PBEsol run on Ag3Sr (P6_3/mmc) (remark: doubtful) finished: density of states within about 0.2 eV of the Fermi energy = 0.323 states/eV per atom
optB86b-vdW run on SnIn2Rh2 (P-3m1), +3% biaxial strain in the (0001) plane finished: density of states within about 0.2 eV of the Fermi energy = 0.544 states/eV per atom, strain energy Es = 22.68 meV atom⁻¹, mean biaxial stress (tension positive) = 6.138 GPa
LDA run on Pb2Cu2YBa (P-3m1) finished: density of states within about 0.2 eV of the Fermi energy = 0.450 states/eV per atom
r²SCAN run on MoTiCN (R3m) finished: density of states within about 0.2 eV of the Fermi energy = 0.367 states/eV per atom, avg. Fermi velocity vF = 5.505 10⁵ m/s
LDA run on TiAl (Fd-3m) finished: density of states within about 0.2 eV of the Fermi energy = 1.463 states/eV per atom, avg. Fermi velocity vF = 2.334 10⁵ m/s, largest local spin magnetic moment μ_spin = 0.000 Bohr magnetons
PBEsol run on Pt5Ni2RuTi2 (P4/mmm) finished: density of states within about 0.2 eV of the Fermi energy = 1.212 states/eV per atom, spin polarisation of the electronic states near the Fermi level = -12.81 %, isotropic shear modulus μ (Hill approximation) = 112.3 GPa, VRH Young's modulus = 293.0 GPa, C11 = 405.3 GPa, C12 = 149.2 GPa
N12 run on Al3ZnCo2 (P4/mmm), (101)-oriented surface, 10.9 Å film finished: density of states within about 0.2 eV of the Fermi energy = 0.552 states/eV per atom, spin polarisation of the electronic states near the Fermi level = -2.07 %, largest local spin magnetic moment μ_spin = 0.632 Bohr magnetons
r²SCAN run on RhCo (Pnma) finished: density of states within about 0.2 eV of the Fermi energy = 0.748 states/eV per atom, spin polarisation of the electronic states near the Fermi level = -57.07 %, largest local spin magnetic moment μ_spin = 2.131 Bohr magnetons
r²SCAN run on ZnFeMnMo (F-43m) (remark: doubtful) finished: density of states within about 0.2 eV of the Fermi energy = 0.454 states/eV per atom, avg. Fermi velocity vF = 2.522 10⁵ m/s, spin polarisation of the electronic states near the Fermi level = -29.52 %, isotropic shear modulus μ (Hill approximation) = 56.12 GPa, VRH Young's modulus = 149.2 GPa, C11 = 167.6 GPa
LDA run on ZrNbTe4 (C2/m), sheet, 1 layer finished: density of states within about 0.2 eV of the Fermi energy = 0.607 states/eV per atom
vdW-DF3-opt1 run on AlRu (P2_13) finished: density of states within about 0.2 eV of the Fermi energy = 0.770 states/eV per atom
r2SCAN+rVV10 run on Rh2NiZn4 (I4/mmm) finished: density of states within about 0.2 eV of the Fermi energy = 0.179 states/eV per atom
LDA run on BaCaSnBiO6 (F-43m) finished: density of states within about 0.2 eV of the Fermi energy = 0.103 states/eV per atom
HSE06 run on hexagonal ZrO (P-62m), +0.5% biaxial strain in the (0001) plane finished: density of states within about 0.2 eV of the Fermi energy = 0.021 states/eV per atom
PBEsol run on GaZn3Sr (I4mm) finished: density of states within about 0.2 eV of the Fermi energy = 0.436 states/eV per atom
r²SCAN run on SnCdS (P3m1) finished: density of states within about 0.2 eV of the Fermi energy = 0.315 states/eV per atom, avg. Fermi velocity vF = 7.379 10⁵ m/s
HSE06 run on ScTiCu4GeAl (P4/mmm) finished: density of states within about 0.2 eV of the Fermi energy = 0.292 states/eV per atom
HSE06 run on AuNiZrSi2 (I-4m2), on the lattice of ZrNiCuSi2 finished: density of states within about 0.2 eV of the Fermi energy = 0.236 states/eV per atom, isotropic shear modulus μ (Hill approximation) = 90.84 GPa, VRH Young's modulus = 243.4 GPa, C11 = 317.0 GPa, C12 = 196.6 GPa, C13 = 218.6 GPa
PBEsol run on AgIr2Sn2 (P-3m1) finished: density of states within about 0.2 eV of the Fermi energy = 0.496 states/eV per atom, isotropic shear modulus μ (Hill approximation) = 38.23 GPa, VRH Young's modulus = 106.2 GPa, C11 = 210.3 GPa, C12 = 146.7 GPa, C13 = 112.2 GPa
WC run on NbTe (P63/mmc) finished: density of states within about 0.2 eV of the Fermi energy = 0.517 states/eV per atom, avg. Fermi velocity vF = 3.962 10⁵ m/s
SCAN run on Ta3Zr2CN4 (P3m1), on the lattice of Ta3Nb2CN4 finished: density of states within about 0.2 eV of the Fermi energy = 0.465 states/eV per atom
LDA (VWN) run on 2H-TaS2, +3% uniaxial strain along [11-20], other dimensions held finished: density of states within about 0.2 eV of the Fermi energy = 0.834 states/eV per atom
HISS run on Sn4CuAg2Ni (C2/m) finished: density of states within about 0.2 eV of the Fermi energy = 0.273 states/eV per atom
mBEEF run on Y3AuAl3Si2 (P-62m) finished: density of states within about 0.2 eV of the Fermi energy = 0.475 states/eV per atom